DFT results

In₀.₆₁Zn₀.₃₉O₁.₃₀₅ glass
functional: r2SCAN+rVV10
remark: a learned potential made the glass; this method failed its lab check; its conductivities tend to be low
Allen-Feldman thermal conductivity (600 K): 0.877 W/(m K)

Cr3Fe (space group P63/mmc)
functional: DFT-PBEsol
remark: without LO-TO splitting
highest zone-center phonon frequency: 314 cm-1

Zr₃BN (space group Cmcm)
functional: DFT-r2SCAN
elastic constant (C11): 322 GPa
elastic constant (C12): 120 GPa
elastic constant (C13): 97.8 GPa
elastic constant (C22): 276 GPa
elastic constant (C23): 117 GPa
elastic constant (C33): 312 GPa

BaAuSi (space group P-6m2)
functional: HSEsol
calculated band gap: 0.00 eV